## ruthenium/AlGaSb2 (001) metal-semiconductor junction
r2SCAN with HSE06 band edges results
remark: this method failed a lab check: a barrier's change between two contacts on one III–V crystal; this method failed a lab check: a barrier's change between two nitrides or other such compounds on Si or Ge
electron barrier height: 0.598 eV
hole barrier height: 0.250 eV

## (11-20)-oriented hexagonal Nb3AsTe3 surface (space group P63/m, no. 176), terminated by Te over NbTe2, Nb and Nb
r²SCAN results
surface energy σ: 0.92 J/m2

## trigonal BaAgAlF6 (space group P312, no. 149), at 1.5 GPa
HSE results
cell parameter a: 5.725 Å
lattice parameter c: 5.085 Å
density: 4.443 g/cm3
mean NN distance: 1.970 Å

## orthorhombic ZrNbAs (space group Pnma, no. 62)
r²SCAN results
partial DOS of Zr 4d states at EF per eV and Zr atom: 0.63
partial DOS of Nb 4d states at EF per eV and Nb atom: 0.59
partial DOS of As 4s states at EF per eV and As atom: 0.011
partial DOS of As 4p states at EF per eV and As atom: 0.084

## triclinic Rb4CuSi2O7 (space group P-1, no. 2), at 300 K
r²SCAN results
isotopically pure lattice thermal conductivity: 1.2 W/mK
lattice thermal conductivity at a crystallite size of 100 nm: 1.0 W/mK
thermal diffusivity due to phonons: 0.66 mm²/s
volumetric specific heat at constant volume: 1.73 MJ/(m³ K)

## hexagonal MnCu3 (space group P63/mmc, no. 194)
r²SCAN results
modulus of elasticity in shear: 49.9 GPa
elastic modulus (E): 134 GPa
transverse contraction ratio: 0.34
density: 8.26 g/cm3
bulk modulus under hydrostatic loading: 136 GPa
universal elastic anisotropy (AU): 0.43

## orthorhombic VCrB (space group Cmcm, no. 63)
r2SCAN + SOC results
anisotropy constant K: 0.29 MJ/m³
magnetic anisotropy energy (MAE): 0.027 meV per magnetic atom

## hexagonal Sc3Mg3PdGe2 (space group P-62m, no. 189)
r²SCAN results
single-crystal elastic constant C11: 146 GPa
single-crystal elastic constant C12: 41.6 GPa
single-crystal elastic constant C13: 60.3 GPa
single-crystal elastic constant C33: 131 GPa
single-crystal elastic constant C44: 74.8 GPa